Computed values

In4 S1 Se1 Te4 (Cm, No. 8) by r²SCAN+D3(BJ) -> average distance from In to its 4 nearest neighbors 2.795 Å